PBEsol+DMFT run on NbS in P-6m2 finished: largest lasting moment of a d shell in the paramagnet = 0.101 μB, largest instantaneous moment of a d shell = 1.718 μB, mass enhancement of the quasiparticles = 1.123
PBEsol+DMFT run on CrCsTe₂ in R3m, no. 160, -0.5% biaxial strain in the (0001) plane finished: largest lasting moment of a d shell in the paramagnet = 3.381 μB, largest instantaneous moment of a d shell = 3.578 μB
PBEsol+DMFT run on Ti5Ge in P-62m finished: largest lasting moment of a d shell in the paramagnet = 0.165 μB, largest instantaneous moment of a d shell = 1.674 μB, mass enhancement of the quasiparticles = 1.208
PBEsol+DMFT run on Mo₃S₈V in P6̄m2, no. 187, at 4.5 GPa finished: largest lasting moment of a d shell in the paramagnet = 0.438 μB, largest instantaneous moment of a d shell = 1.807 μB, mass enhancement of the quasiparticles = 1.387